DFT results

[DFT (r2SCAN)] AgGaSeS in I212121: conventional cell volume = 368.9 Å³, number of formula units Z = 4
[DFT (r2SCAN)] LaCuSi3 (lanthanum copper silicide) in Fmm2: unit cell volume = 355.4 Å³, number of atoms in the cell = 20
[DFT (r2SCAN)] ordered Ga0.5Al1.5O3 in Cm: unit cell volume = 192.2 Å³, number of atoms in the cell = 20, volume per atom = 9.610 Å³
[GFN1-xTB (tight binding)] InAs (indium arsenide) in P4/mmm: volume of the conventional unit cell (Z = 1) = 44.53 Å³